Computed values

formula & symmetry & method & remark & result \\
\hline
LuRuB$_4$ & Pbam, orthorhombic & DFT (PBE) & - & volume of the conventional unit cell (24 atoms) 236.7 Å³; volume per atom 9.864 Å³ \\
LiYCu2P2 & P-3m1 & r2SCAN meta-GGA & - & volume of the unit cell (6 atoms) 89.64 Å³; volume per atom 14.94 Å³ \\
Ho2NiSn6 & Cmmm & r2SCAN meta-GGA & - & unit cell volume (Z = 2) 429.3 Å³ \\
Sr$_2$B$_6$O$_{11}$ & P-1, triclinic & r²SCAN+rVV10 & - & cell volume V 241.9 Å³; number of formula units Z 1 \\
indium arsenide & P4/mmm, tetragonal & vdW-DF-C09 & - & unit cell volume (Z = 1) 47.99 Å³ \\
Ca$_6$TiS$_8$ & Fm-3m, cubic & HSE06 hybrid DFT & - & conventional cell volume (60 atoms) 1421 Å³ \\
Sr2NiF6 & P-3m1 & r2SCAN meta-GGA & - & unit cell volume 113.3 Å³; number of formula units Z 1; volume per atom 12.59 Å³ \\
Cs2AgAuCl4F2 & Fmmm & HSE06 hybrid DFT & - & unit cell volume (Z = 4) 1171 Å³ \\
AlB$_5$N$_5$P & P3m1, trigonal & PBE+D3(BJ) & - & unit-cell volume 110.1 Å³; number of atoms in the cell 12 \\
CaYBiSe$_4$ & P2/m, monoclinic & r²SCAN+rVV10 & - & conventional cell volume 198.5 Å³; number of atoms in the cell 7 \\
HgCd$_3$Te$_4$ & P-43m, cubic & r²SCAN+rVV10 & - & cell volume V 277.0 Å³; number of atoms in the cell 8; volume per atom 34.63 Å³ \\
HgV$_2$I$_4$ & Fd-3m, cubic & r²SCAN+U+rVV10 & - & unit cell volume 2046 Å³; number of formula units Z 8 \\
BaAgI3 & C2/m & DFT (PBEsol) & - & conventional cell volume (Z = 4) 780.6 Å³ \\
Tb$_2$SnS$_5$ & Pbam, orthorhombic & r2SCAN meta-GGA & - & unit-cell volume (Z = 2) 335.4 Å³; volume per atom 20.96 Å³ \\
monoclinic aluminum molybdate & - & HSE06+D3 & D3 may have made this false & unit cell volume 1952 Å³; number of formula units Z 8 \\
InAl3As4 & Amm2 & PET-OMAD-S+D3(BJ) (machine-learned potential) & - & cell volume V 374.9 Å³; number of formula units Z 2; volume per atom 23.43 Å³ \\